First-principles data

PET-OMat-S+D3(BJ) (machine-learned potential) predicts that 1T-Se2Sn has a cell volume V (Z = 1) of 77.13 Å³.

HSE06 gives BaF6Pd in Fm-3m a cell volume V (Z = 4) of 713.9 Å³ and a volume per atom of 22.31 Å³.

r²SCAN+U predicts that FLiO7V5 in R3m has a cell volume V (hexagonal axes) of 447.7 Å³ and a number of formula units Z of 3.

PBE+D3(BJ) gives S2Zr in P-3m1 a cell volume V (Z = 1) of 65.36 Å³.

r2SCAN predicts that GdFeO3-type Br3CsEu has a cell volume V of 808.6 Å³ and a number of atoms in the cell of 20.

PBE gives Ti2Sn in P63/mmc a cell volume V of 112.2 Å³ and a number of formula units Z of 2.

r2SCAN gives Ba2In2O5 in Pbca a cell volume V of 1315 Å³, a number of atoms in the cell of 72 and a volume per atom of 18.27 Å³.

r²SCAN+SOC predicts that CaSe3Sn2 in P-3m1 has a cell volume V (6 atoms) of 163.9 Å³ and a volume per atom of 27.31 Å³.

PBEsol predicts that LiNaO4 in P2/m has a cell volume V of 64.66 Å³ and a number of formula units Z of 1.

PET-OMAD-S (machine-learned potential) predicts that AlInN6Sc4 in C2/m has a cell volume V (Z = 2) of 262.6 Å³.

r²SCAN+D4 gives Bi2HfNb in Amm2 a cell volume V of 558.5 Å³, a number of formula units Z of 6 and a volume per atom of 23.27 Å³.

MACE-MPA-0+D3(BJ) (machine-learned potential) gives ClH2LiO in Pmma a cell volume V (10 atoms) of 115.6 Å³ and a volume per atom of 11.56 Å³.